RbNaIn2Br4 in P2/m by MACE-MPA-0 (machine-learned potential) -> volume of the unit cell 299.2 Å³, number of formula units Z 1, volume per atom 37.41 Å³
CuPS3 in R-3, rhombohedral by r2SCAN+rVV10 -> volume of the unit cell (hexagonal axes) 566.7 Å³, number of formula units Z 6
InI in Cmcm by HSEsol -> volume of the unit cell (8 atoms) 282.2 Å³
VO2 in I41/amd by r2SCAN+U -> volume of the unit cell (Z = 4) 131.3 Å³
Pt2Te3 in R-3m, rhombohedral by r2SCAN+D4 -> volume of the unit cell (hexagonal axes) 723.6 Å³, number of formula units Z 6
MnPd3 in P63/mmc, hexagonal by DFT (r2SCAN) -> volume of the unit cell 119.8 Å³, number of atoms in the cell 8
Bi12Ta3ReO28 in P1, triclinic by hybrid DFT (HSE06) -> volume of the unit cell 661.3 Å³, number of formula units Z 1
InGa5Te4 in Cm, monoclinic by DFT (r2SCAN) -> volume of the unit cell 518.1 Å³, number of formula units Z 2
Rh8Hg3Zn3Sn2 in Pm-3m, cubic by DFT (r2SCAN) -> volume of the unit cell 247.4 Å³, number of atoms in the cell 16
AlPS4 in P-42c by r2SCAN+rVV10 -> volume of the unit cell (12 atoms) 288.1 Å³, volume per atom 24.01 Å³
Ba2Pd3Zn in Pmm2, orthorhombic by DFT (r2SCAN) -> volume of the unit cell (Z = 1) 157.3 Å³
Cd3HgZn4Te8 in R3m, rhombohedral by hybrid DFT (HSE06) -> volume of the unit cell (hexagonal axes) 1540 Å³, number of formula units Z 3, volume per atom 32.09 Å³